Calculated properties

[r2SCAN+rVV10] Ba2NAt (space group R-3m): size of the N NMR quadrupolar coupling CQ = 0.405 MHz, highest-frequency N NQR line = 0.303 MHz, EFG tensor eigenvalue Vzz for At = 34.3 ×10²¹ V/m², (Vxx − Vyy)/Vzz at the At site = 0.00
[r²SCAN] LaAl₃H₁₂ (space group R3̄m, #166): size of the Al NMR quadrupolar coupling CQ = 20.4 MHz, highest-frequency Al NQR line = 6.08 MHz
[r²SCAN] Sc₂CuSb₄ (space group P4̄m2, #115): size of the Cu NMR quadrupolar coupling CQ = 4.86 MHz, highest-frequency Cu NQR line = 2.43 MHz
[r2SCAN+rVV10] K₂EuI₄ (space group Pbam, #55): size of the Eu NMR quadrupolar coupling CQ = 113 MHz, highest-frequency Eu NQR line = 31.3 MHz
[r²SCAN] NaSr₃RhO₆ (space group R3̄c, #167): size of the O NMR quadrupolar coupling CQ = 5.67 MHz, highest-frequency O NQR line = 1.66 MHz
[r²SCAN] MoCrRuPt (space group Pmmm): size of the Cr NMR quadrupolar coupling CQ = 2.89 MHz, highest-frequency Cr NQR line = 1.51 MHz, (Vxx − Vyy)/Vzz at the Ru site = 0.99, size of the Ru NMR quadrupolar coupling CQ = 34.8 MHz, highest-frequency Ru NQR line = 9.23 MHz
[r²SCAN] Mg3Rh2CuIn3 (space group P-62m): size of the In NMR quadrupolar coupling CQ = 224 MHz, highest-frequency In NQR line = 37.3 MHz
[r²SCAN] Ca₂ZnWN₄ (space group Pmn2₁, #31): size of the Zn NMR quadrupolar coupling CQ = 5.68 MHz, highest-frequency Zn NQR line = 1.61 MHz, EFG tensor eigenvalue Vzz for W = 18.3 ×10²¹ V/m², (Vxx − Vyy)/Vzz at the W site = 0.61
[r2SCAN+rVV10] CsInGa₂I₈ (space group R3̄, #148): size of the In NMR quadrupolar coupling CQ = 6.70 MHz, highest-frequency In NQR line = 1.12 MHz, EFG tensor eigenvalue Vzz for Ga = -1.02 ×10²¹ V/m², (Vxx − Vyy)/Vzz at the Ga site = 0.00, size of the Ga NMR quadrupolar coupling CQ = 4.20 MHz, highest-frequency Ga NQR line = 2.10 MHz
[r²SCAN] CaSc2Au2 (space group P4/mbm): size of the Sc NMR quadrupolar coupling CQ = 13.2 MHz, highest-frequency Sc NQR line = 2.83 MHz
[r²SCAN] Sc₂Ga₂Sn (space group P4/mbm, #127): size of the Ga NMR quadrupolar coupling CQ = 28.3 MHz, highest-frequency Ga NQR line = 15.5 MHz, EFG tensor eigenvalue Vzz for Sn = -9.26 ×10²¹ V/m², (Vxx − Vyy)/Vzz at the Sn site = 0.00
[r²SCAN] CaCoRhAs2 (space group I-4m2): size of the Co NMR quadrupolar coupling CQ = 3.97 MHz, highest-frequency Co NQR line = 0.851 MHz, EFG tensor eigenvalue Vzz for Rh = 0.33 ×10²¹ V/m², (Vxx − Vyy)/Vzz at the Rh site = 0.30, EFG tensor eigenvalue Vzz for As = 12.1 ×10²¹ V/m², (Vxx − Vyy)/Vzz at the As site = 0.12
[r2SCAN+rVV10] Cs₂BaPb₂S₄ (space group C2/m, #12): size of the Ba NMR quadrupolar coupling CQ = 41.8 MHz, highest-frequency Ba NQR line = 20.9 MHz, EFG tensor eigenvalue Vzz for Pb = -23.5 ×10²¹ V/m², (Vxx − Vyy)/Vzz at the Pb site = 0.03
[r²SCAN] K2SrSn4 (space group C2/c): size of the Sr NMR quadrupolar coupling CQ = 7.41 MHz, highest-frequency Sr NQR line = 1.20 MHz
[r2SCAN+rVV10] RbRu(NH₃)₆(ClO₄)₂Cl₂ (space group R3̄, #148): size of the Ru NMR quadrupolar coupling CQ = 255 MHz, highest-frequency Ru NQR line = 76.5 MHz, EFG tensor eigenvalue Vzz for N = -3.56 ×10²¹ V/m², (Vxx − Vyy)/Vzz at the N site = 0.05, size of the N NMR quadrupolar coupling CQ = 1.76 MHz, highest-frequency N NQR line = 1.34 MHz
[r²SCAN] BaBeTh₂N₄ (space group Cmcm, #63): size of the Be NMR quadrupolar coupling CQ = 1.21 MHz, highest-frequency Be NQR line = 0.612 MHz, EFG tensor eigenvalue Vzz for Th = 17.1 ×10²¹ V/m², (Vxx − Vyy)/Vzz at the Th site = 0.14, size of the Th NMR quadrupolar coupling CQ = 1288 MHz, highest-frequency Th NQR line = 385 MHz